Calculated properties

Calculations on Y2Zr5O13 (space group P1) with PBE0 yield a cell volume (20 atoms) of 239.0 Å³.
With PET-OMAD-S (machine-learned potential), we obtain for In3Ga5P6As2 (space group R3m) a unit cell volume (hexagonal axes, 48 atoms) of 1090 Å³.
With r²SCAN, we obtain for GdAlSi (space group I4_1md) a cell volume (Z = 4) of 247.3 Å³ and a volume per atom of 20.61 Å³.
Calculations on Cu2Cd3Sn3O8 (space group C2) with SevenNet-0+D3(BJ) (machine-learned potential) (remark: doubtful: it relaxed to a cell whose proportions differ from the given one's by over 8%) yield a cell volume of 476.1 Å³, a number of atoms in the cell of 32 and a volume per atom of 14.88 Å³.
With B3LYP, we obtain for AlOCl (space group Pmmn) (remark: it relaxed far from the starting structure) a volume of the unit cell (Z = 2) of 128.5 Å³ and a volume per atom of 21.41 Å³.
With GGA-PBEsol, we obtain for Ge5SiC4 (space group Cm) a unit cell volume of 279.7 Å³, a number of atoms in the cell of 20 and a volume per atom of 13.99 Å³.
Calculations on Y6WO12 (space group R-3) with r²SCAN yield a unit-cell volume (hexagonal axes, Z = 3) of 769.5 Å³ and a volume per atom of 13.50 Å³.
Calculations on BaMgAg (space group I4/mmm) with r²SCAN+SOC yield a unit cell volume of 381.0 Å³ and a number of atoms in the cell of 12.
Calculations on Sb2Te3 (space group R-3m) with LDA yield a conventional cell volume (hexagonal axes) of 459.8 Å³ and a number of formula units Z of 3.
With r²SCAN+rVV10, we obtain for PbHgS2 (space group P2_1/m) a unit cell volume of 202.6 Å³ and a number of formula units Z of 2.
With GGA-PBEsol, we obtain for HfZrAsN (space group R3m) a unit cell volume (hexagonal axes) of 182.2 Å³ and a number of atoms in the cell of 12.
Calculations on CsSbO3 (space group Pm-3m) with r²SCAN yield a unit-cell volume (Z = 1) of 70.70 Å³.
With MACE-MPA-0 (machine-learned potential), we obtain for Ni9Al2Si (space group P4/mmm) a unit cell volume (12 atoms) of 133.4 Å³.
Calculations on V3GaO8 (space group Cm) with HSE yield a volume of the unit cell (24 atoms) of 272.7 Å³.
Calculations on Co5Rh2Ni (space group Cm) with GGA-PBEsol yield a unit cell volume of 183.0 Å³ and a number of atoms in the cell of 16.
With GFN1-xTB (tight binding), we obtain for AlB3N4 (space group Cm) (remark: doubtful: it relaxed to a cell whose proportions differ from the given one's by over 8%) a cell volume of 150.7 Å³ and a number of formula units Z of 2.